Simulation summary

Task: estimate the PBEsol0 result for rhombohedral CdGa2Se2 [R-3m].
Answer: unit cell volume (hexagonal axes, Z = 3) 397.4 Å³

Q: What does r²SCAN give for monoclinic Li2CoRhS4 [C2/c]?
A: The cell volume is 479.0 Å³ and the number of formula units Z is 4.